Computed values

r²SCAN+rVV10 predicts that AcI$_{6}$Li$_{2}$Rb (R-3) has an atomisation energy per atom of 3.23 eV per atom, a density of 4.03 g/cm³ and an E$_{form}$ (SOC) of -1.552 eV per atom.
r²SCAN+rVV10 predicts that Ac$_{2}$Cs$_{3}$NpTe$_{6}$ (C2/m) has an atomisation energy per atom of 4.16 eV per atom, a density of 5.82 g/cm³ and an E$_{form}$ (SOC) of -1.624 eV per atom.
r2SCAN meta-GGA predicts that Sr$_{5}$Zn (P4/mmm) has an atomisation energy per atom of 1.78 eV per atom and a density of 2.99 g/cm³.
r2SCAN meta-GGA gives CuLiNpSe$_{3}$ (Cmcm) an atomisation energy per atom of 4.15 eV per atom, a density of 6.57 g/cm³ and an E$_{form}$ (SOC) of -1.235 eV per atom.
r²SCAN+rVV10 gives AgBa$_{2}$ (I4/mmm) an atomisation energy per atom of 2.70 eV per atom and a density of 4.98 g/cm³.
r2SCAN meta-GGA predicts that La4PdZn (P4/mcc) has an atomisation energy per atom of 3.90 eV per atom and a density of 6.65 g/cm³.
r²SCAN+rVV10 predicts that Ca5Ge2Sb2 (Cmce) has an atomisation energy per atom of 3.69 eV per atom, a density of 3.81 g/cm³ and an E$_{form}$ (SOC) of -0.942 eV per atom.